We ran DFT (r2SCAN) on Pd4Au3Zn [#139] and found that its absorption of a small sphere in water (400 to 700 nm) is 19 μm²/μm³ and its absorption of a small sphere in water (700 to 1350 nm) is 5.1 μm²/μm³. When La2PdPtZn [#11] is calculated with DFT (r2SCAN), the permittivity at 633 nm (ε1) is -2.8 and the permittivity at 633 nm (ε2) is 12. When KV3F9 [#38] is calculated with r2SCAN+U, the volume is 15 Å³ per atom. When dinickel germanide [#194] is calculated with PET-OMat-S (machine-learned potential), the lowest optical phonon at the zone centre (negative if imaginary) is 91.49 cm⁻¹. We ran PET-OMat-S (machine-learned potential) on Mn2Pt3Ni3 [Cm] (remark: not the ground state; without LO-TO splitting) and found that its highest zone-center phonon frequency is 304 cm⁻¹. We ran r2SCAN+rVV10 on rhombohedral RbLuO2(0001)/hexagonal BN(0001) and found that its work of separation is 0.20 J/m², its shortest distance across is 3.54 Å and its interface dipole is -0.06 eV. We ran DFT (r2SCAN) on KCu4(AsO4)3 [C2/c] and found that its distance to the next valence band of its spin is 0.00 eV. When Sc5IrAg4 [#123] is calculated with DFT (r2SCAN), the elastic constant (C11) is 119 GPa, the elastic constant (C12) is 96.6 GPa, the elastic constant (C13) is 86.5 GPa, the elastic constant (C33) is 126 GPa, the elastic constant (C44) is 53.2 GPa and the elastic constant (C66) is 43.8 GPa. When Ge2Sn2Se3Te [#38] is calculated with hybrid DFT (HSE06), the theoretical band gap is 0.5 eV. When Ba3Zn3In8 [#71] is calculated with DFT (r2SCAN), the colour CIELAB (L*) is 84, the colour CIELAB (a*) is 1, the colour CIELAB (b*) is 1 and the colour CIELAB (C*) is 1. When Ta2Cr4Al3C3 [C2/c] is calculated with DFT (r2SCAN), the sizes of spin moments (with spin-orbit coupling, Cr) is 1.14 μB. When BaMnAsF [#129] is calculated with DFT (r2SCAN), the bulk over shear modulus is 1.66, the longitudinal sound speed is 4.21 km/s, the transverse sound speed is 2.43 km/s, the mean sound speed is 2.70 km/s, the Debye temperature is 287 K and the minimum lattice thermal conductivity is 0.65 W/(m K). We ran r2SCAN+rVV10 on a neutral Br_i center in RbTlClBr [#123] (32 atoms per supercell, pure elements as reference) and found that its formation energy is 0.2 eV. We ran r2SCAN+rVV10 on hexagonal Ti2AlC(0001)/tetragonal InGaP2(112) [zincblende (110)] (remark: this method failed a lab check: work of separation) and found that its work of separation is 3.29 J/m². We ran r2SCAN with HSE06 band edges on a S_Zn center in ordered Cd0.8Zn0.2S [#160] (at the allowed chemical potentials that minimize its formation energy) and found that its formation energy with Fermi level in mid gap is 1.32 eV. When Cs3AuF2 [#26] is calculated with r2SCAN + spin-orbit coupling, the valence spin splitting is 0.00 meV, the conduction spin splitting is 0.00 meV and the conduction spin splitting coefficient α is 0.15 eV Å. We ran DFT (r2SCAN) on La4RuRh [#15] and found that its absorption of a small sphere in water (400 to 700 nm) is 16 μm²/μm³ and its absorption of a small sphere in water (700 to 1350 nm) is 5.4 μm²/μm³. When EuAu5Ga [#119] is calculated with DFT (r2SCAN), the theoretical band gap is 0.0 eV. We ran r2SCAN+U shifted to the HSE06 gap on BaCrF5 [#19] and found that its refractive index at 589 nm (along a) is 1.56, its refractive index at 589 nm (along b) is 1.58 and its refractive index at 589 nm (along c) is 1.58. When glassy Ga0.12Si0.18Te0.7 is calculated with hybrid DFT (HSE06) (remark: a learned potential made the glass), the theoretical gap without tail states is 1.535 eV. When Ba2NdRuO6 [C2/m] (at 300 K) is calculated with DFT (r2SCAN), the frequency below which heat is carried in 100 nm grains (50%) is 116 cm-1 and the frequency below which heat is carried in 100 nm grains (90%) is 336 cm-1. We ran r2SCAN + spin-orbit coupling on TaFe3B2 [#191] and found that its magnetic anisotropy constant is -3.03 MJ/m³ and its magnetic anisotropy energy is -0.39 meV per magnetic atom. We ran r2SCAN+rVV10 with HSE06 band edges on orthorhombic YSi(001) on top of perovskite YScO3(001) (remark: this method failed a lab check: a barrier's change between two metals on one substrate) and found that its electron barrier is 2.33 eV and its hole barrier is 3.97 eV. We ran DFT (LDA) on a neutral Vac_As center in ordered GaAs0.25Sb0.75 [#115] (32 atoms per supercell, pure elements as reference) (remark: doubtful: it includes the strain energy of another functional's geometry) and found that its formation energy is 3.2 eV. We ran r2SCAN+rVV10 with HSE06 band edges on ZrNCl monolayer supported on TaN(110) (remark: the sheet didn't stay whole; this method failed a lab check: a barrier's change between two contacts, against spectra) and found that its electron barrier is -0.251 eV and its hole barrier is 3.13 eV. When trigonal MgAl2C2(0001)/trigonal Te(10-10) is calculated with r2SCAN+rVV10, the work of separation is 0.531 J/m², the shortest distance across is 2.46 Å and the interface dipole is -0.676 eV. When Pnma Bi2S3(100) on Fm-3m PoO2(110) is calculated with r2SCAN+rVV10, the work of separation is 0.47 J/m², the shortest distance across is 2.54 Å and the interface dipole is 0.93 eV. We ran MS2 on NH4Cl [P-43m] and found that its formation energy is -0.6 eV per atom. Experiment gives NH4Cl (cubic, Pm-3m) a formation enthalpy of -315.4 kJ/mol (293 K). We ran DFT (r2SCAN) on CaMg5Sn6 [C2/m] and found that its mean interband ε2 from 800 to 2500 nm is 36. We ran DFT (r2SCAN) on Sc2CO [#59] and found that its bulk over shear modulus is 1.32, its longitudinal sound speed is 9.24 km/s, its transverse sound speed is 5.67 km/s, its mean sound speed is 6.26 km/s, its Debye temperature is 815 K and its minimum lattice thermal conductivity is 2.2 W/(m K). When Mn5GaS8 [#216] is calculated with DFT (r2SCAN), the states at the Fermi level is 0.41 per eV per atom. We ran DFT (r2SCAN) on Y3Pd2Zn4 [#12] and found that its elastic constant (C11) is 108 GPa, its elastic constant (C12) is 74.7 GPa, its elastic constant (C13) is 59.8 GPa, its elastic constant (C22) is 144 GPa, its elastic constant (C23) is 74.3 GPa and its elastic constant (C33) is 108 GPa.